Calculated properties

tetragonal NbO6RuSr2 [I4/m]
functional: PBEsol+D3(BJ)-ATM
M_tot per f.u.: 0.99 μ_B

tetragonal CoCrFeO4 [P4122]
functional: r2SCAN+U
M_tot per f.u.: 2.00 μ_B

tetragonal EuIr2Si2 [I4/mmm]
functional: r²SCAN
M_tot per f.u.: 0.00 μ_B

monoclinic CdCu2O4 [P2/c]
functional: r²SCAN
M_tot per f.u.: 0.00 μ_B

monoclinic B4Ta3Ti [Cm]
functional: r²SCAN
M_tot per f.u.: 0.00 μ_B

MgB2C2 [Pmc21]
functional: r²SCAN
M_tot per f.u.: 0.00 μ_B

cubic MnSe8Ti4 [F-43m]
functional: r²SCAN
M_tot per f.u.: 6.99 μ_B

monoclinic O12Si5Tl4 [C2/c]
functional: r²SCAN
M_tot per f.u.: 0.00 μ_B

hexagonal B2DyIr3 [P6/mmm]
functional: PBEsol
remark: other calculations of this phase find no net moment
M_tot per f.u.: 4.82 μ_B

trigonal CaF6InV [P312]
functional: TASK
M_tot per f.u.: 2.00 μ_B

orthorhombic Ge3MnS2Se2 [Imm2]
functional: LDA
remark: another spin order may be lower
M_tot per f.u.: 5.00 μ_B

monoclinic CaP2Se6Sn [P21]
functional: r2SCAN+rVV10
M_tot per f.u.: 0.00 μ_B

monoclinic CoNi2Pt3 [C2/m]
functional: optB86b-vdW
remark: another spin order may be lower
M_tot per f.u.: 4.13 μ_B

monoclinic BaCaN4Si2 [P21]
functional: r²SCAN
M_tot per f.u.: 0.00 μ_B

orthorhombic SbTe2Y3 [Immm]
functional: r2SCAN+rVV10
M_tot per f.u.: 0.00 μ_B

orthorhombic CrF4Ni [Cmmm]
functional: LDA+U
remark: not the ground state
M_tot per f.u.: 6.0 μ_B

Ni3Rh5Pt [Imm2]
functional: PBEsol
M_tot per f.u.: 0.00 μ_B

trigonal Al2O6Te [P-31m]
functional: HSE06
M_tot per f.u.: 0.00 μ_B

tetragonal C2Cr4Ge3La2Si [I4mm]
functional: HSE06
remark: another spin order may be lower
M_tot per f.u.: 7.75 μ_B

layered Li2MnO3 [C2/m]
functional: r²SCAN
M_tot per f.u.: 0.00 μ_B

hexagonal C4SiTi6V [P-6m2]
functional: r²SCAN
remark: another spin order may be lower
M_tot per f.u.: 1.22 μ_B

trigonal CaF6NaSc [P3]
functional: HSE06
M_tot per f.u.: 0.00 μ_B

orthorhombic F6NO2P [Cmmm]
functional: optB86b-vdW
M_tot per f.u.: 0.00 μ_B

trigonal O6RuSrTe [P312]
functional: LDA
remark: other calculations of this phase find no net moment
M_tot per f.u.: 2.00 μ_B

Zr3Fe2Rh [P4/mmm]
functional: r2SCAN+rVV10
M_tot per f.u.: 1.19 μ_B

tetragonal Cu4Te4Ti [P-42m]
functional: r²SCAN
M_tot per f.u.: 0.00 μ_B

Cr5B3 [I4/mcm]
functional: revPBE
M_tot per f.u.: 0.00 μ_B

VFe3Si4 [R3]
functional: r²SCAN
M_tot per f.u.: 0.00 μ_B

tetragonal MnPtRhTa [I-4m2]
functional: PBEsol
M_tot per f.u.: 0.00 μ_B

NH4RbAg2Cd2I8 [P222]
functional: r2SCAN+rVV10
M_tot per f.u.: 0.00 μ_B

monoclinic Co3Cu2O5 [Pc]
functional: r2SCAN+U
M_tot per f.u.: 0.00 μ_B

LiMg26Se26I [F-43m]
functional: HSEsol
M_tot per f.u.: 0.00 μ_B